Computed values

Within rVV10+SOC, MgZnTh2N4 (Pmm2) is found to have a conventional cell volume of 128.9 Å³ and a number of formula units Z of 1.

CaLaPdAg (Amm2) was studied in PBEsol, where its conventional cell volume equals 200.2 Å³ and its number of formula units Z equals 2.

Within PET-OMat-S (machine-learned potential), WO2Te (P4/mmm) is found to have a conventional cell volume of 83.94 Å³, a number of atoms in the cell of 4 and a volume per atom of 20.98 Å³.

Within r2SCAN, hexagonal ThCo2Ni3 (P6/mmm, hexagonal) is found to have a conventional cell volume (6 atoms) of 82.44 Å³.

Within r2SCAN+rVV10, orthorhombic Au(O2)F (C2221, orthorhombic) is found to have a conventional cell volume (16 atoms) of 215.2 Å³.

tetragonal Sn8GeC7 (P-4, tetragonal) was studied in PET-OMat-S (machine-learned potential), where its conventional cell volume (Z = 1) equals 339.4 Å³.

tetragonal LiCuSe (P4/nmm, tetragonal) was studied in HSE06, where its conventional cell volume (6 atoms) equals 95.88 Å³.

Within PBEsol, V8CrRe (C2/m) is found to have a conventional cell volume (Z = 2) of 257.0 Å³.